r²SCAN shifted to the HSE06 gap run on cubic F6 Ir1 K1 Rb2 in Fm-3m, cubic finished: E_onset (direct absorption, α = 10/μm) = 9.20 eV, coefficient of direct absorption for 589 nm light = 0.00 per μm, limiting efficiency of a 0.5-micrometre-thick solar cell based on the direct absorption spectrum = 0.0 %